DFT results

r²SCAN+rVV10 predicts that cubic Pt(100)/cubic ZnTe(100) (remark: this method failed a lab check: work of separation) has a work of separation W_sep of 2.71 J/m2.
r²SCAN+rVV10 gives P63/mmc PdTe(10-10) on Pnma Ca2SiO4(100) (remark: this method failed a lab check: work of separation) a work of separation W_sep of 0.463 J/m2.
r²SCAN+rVV10 predicts that P63/mmc CaIn2P2(0001) on Fm-3m Rb2Te(111) has a work of separation W_sep of 0.47 J/m2, a shortest nearest-neighbor distance across the interface of 2.97 Å and an interfacial dipole shift of 3.42 eV.
r²SCAN+rVV10 predicts that cubic BeTe(110)/cubic GaP(110) has a work of separation W_sep of 1.63 J/m2, a shortest nearest-neighbor distance across the interface of 2.13 Å and an interfacial dipole shift of -0.173 eV.
r²SCAN+rVV10 gives tetragonal CrO₂(100)/orthorhombic CuTe(001) a work of separation W_sep of 0.371 J/m2, a shortest nearest-neighbor distance across the interface of 3.07 Å and a contact potential Vc of 1.88 eV.
r²SCAN+rVV10 gives hexagonal Sc₅Ge₃(101̄1)/orthorhombic TiGe₂(111) a work of separation W_sep of 2.51 J/m2, a shortest nearest-neighbor distance across the interface of 2.46 Å and a contact potential Vc of -1.13 eV.
r²SCAN+rVV10 predicts that cubic Nb₃Pt(110)/cubic ZnS(110) (remark: this method failed a lab check: work of separation) has a work of separation W_sep of 2.26 J/m2.
r²SCAN+rVV10 predicts that trigonal Ta₂C(0001)/trigonal SnS₂(0001) (remark: this method failed a lab check: work of separation) has a work of separation W_sep of 4.22 J/m2.
r²SCAN+rVV10 gives tetragonal InGaAs₂(100) [zincblende (110)]/tetragonal CuInSe₂(110) an ideal work of separation of 1.27 J/m2, a distance between the closest film and substrate atoms of 2.35 Å and a potential step due to the interface dipole of -0.31 eV.
r²SCAN+rVV10 predicts that tetragonal NbBO₄(110)/cubic GeTe(100) has a work of separation W_sep of 0.19 J/m2, a shortest nearest-neighbor distance across the interface of 1.93 Å and an interfacial dipole shift of 1.07 eV.
r²SCAN+rVV10 gives tetragonal In(101)/hexagonal Zr(101̄1), lattice match 2 a work of separation W_sep of 2.82 J/m2, a shortest nearest-neighbor distance across the interface of 3.11 Å and a contact potential Vc of 0.0970 eV.
r²SCAN+rVV10 predicts that orthorhombic SrHfO₃(001)/orthorhombic LaYO₃(100) has a work of separation W_sep of 2.82 J/m2, a shortest nearest-neighbor distance across the interface of 2.08 Å and an interfacial dipole shift of 0.358 eV.
r²SCAN+rVV10 predicts that cubic LiZn(100)/hexagonal MgMoN₂(101̄2) (remark: this method failed a lab check: work of separation) has a work of separation W_sep of 2.19 J/m2.
r²SCAN+rVV10 gives I4/mcm W5Si3(110) on I-42d AgInSe2(110) (remark: this method failed a lab check: work of separation) a work of separation W_sep of 2.12 J/m2.
r²SCAN+rVV10 gives cubic Cs(100)/monoclinic GaTe(201̄) (remark: this method failed a lab check: work of separation) a work of separation W_sep of 0.64 J/m2.
r²SCAN+rVV10 predicts that cubic KZnF₃(100)/orthorhombic PdS₂(001) has a work of separation W_sep of 0.560 J/m2, a shortest nearest-neighbor distance across the interface of 2.63 Å and an interfacial dipole shift of 0.555 eV.